First-principles data

- Al2 Co3 Cu1 (space group P4/mmm, no. 123): PET-OMat-S (machine-learned potential) cell volume V (6 atoms) 68.86 Å³
- Ga1 Ti3 Zn2 (space group P4/mmm, no. 123): r2SCAN+rVV10 cell volume V 91.56 Å³, number of formula units Z 1
- MnP-type PtGe (space group Pnma): PBEsol cell volume V 129.4 Å³, number of formula units Z 4
- Cu4 Mg1 Zr1 (space group F-43m, no. 216): r2SCAN+SOC cell volume V 343.7 Å³, number of formula units Z 4